Formula  Space group  System  Functional  Remark  Result
Sn2P2S6  R-3  -  r²SCAN+rVV10  -  valence-band separation Ev1 − Ev2 0.18 eV
monocelsian (Al2BaSi2O8)  -  -  DFT-r2SCAN  -  root-mean-square displacement of Ba along one axis at 298 K 0.102 Å; root-mean-square displacement of Al along one axis at 298 K 0.076 Å; root-mean-square displacement of Si along one axis at 298 K 0.075 Å; root-mean-square displacement of O along one axis at 298 K 0.105 Å
KB2SbO6  R-3, No. 148  Mo substitutional on Sb, 1 in every 4 substituted  r²SCAN+D3(BJ)-ATM  -  total spin moment ms of the cell 1 Bohr magnetons; largest atomic spin magnetic moment 0.630 Bohr magnetons
amorphous Hf0.9Si0.1O1.45N0.36 on Si  -  -  dielectric-dependent PBE0  a learned potential made the glass; this method failed its lab check  calculated insulator band gap 4.941 eV
Cs2NaFeC6N6  P21/c, No. 14  -  DFT-r2SCAN  -  distance to the convex hull 95 meV per atom; atomization energy per atom 5.29 eV atom⁻¹; D_calc 2.64 g cm⁻³
UPbLi2Br8  P-1, No. 2  -  r²SCAN+U  -  volume per atom 33 Å³ per atom
GeTeOx glass (Ge:Te = 46:54)  -  -  r²SCAN+rVV10  a learned potential made the glass; this method failed its lab check; its conductivities tend to be low  Allen–Feldman (AF) thermal conductivity at room temperature 0.508 W/(m·K); thermal diffusivity α at room temperature 0.246 mm²/s
Bi4Zr4ZnMg3  I4mm, No. 107  -  DFT-PBEsol  -  lowest optical-branch frequency at the BZ center (negative for an imaginary mode) 63.71 cm^-1
Al4Ca3Si2  C2/m, No. 12  -  DFT-r2SCAN  -  elastic constant C11 87.5 GPa; elastic constant C12 30.1 GPa; elastic constant C13 29.4 GPa; elastic constant C22 145 GPa; elastic constant C23 37.1 GPa; elastic constant C33 107 GPa
Cr2Bi3  Immm  -  r²SCAN+rVV10  -  calculated band gap 0.0 eV
CrMgAgF6  P-31c, No. 163  at 300 kelvin  r²SCAN+U  -  median speed of the phonons responsible for heat conduction along the easiest heat-flow direction 1.5 km/s; median lifetime of heat-carrying phonons along the direction of highest thermal conductivity 4.1 ps
P-3m1 PtSe2(0001) on Fm-3m PtIn2(111)  -  -  r²SCAN+rVV10  -  work of separation per unit area 0.83 J/m²; minimum interfacial distance 2.65 Å; contact potential difference Φ(PtSe2) − Φ(PtIn2) 0.80 eV